DFT results

Zn2AlAsSe2 (space group P3m1) / r²SCAN+rVV10 / net magnetic moment 0.0 μB per atom
fluorite-type LaH2, +3% biaxial strain in the (001) plane, other dimensions held / r2SCAN (remark: without LO-TO splitting) / highest zone-center phonon frequency 905 cm⁻¹
CsNa2Zn3As3 (space group P63/mcm) / r2SCAN / theoretical band gap 0.7 eV
CaLi (space group Pm-3m) / PBE / theoretical band gap 0.0 eV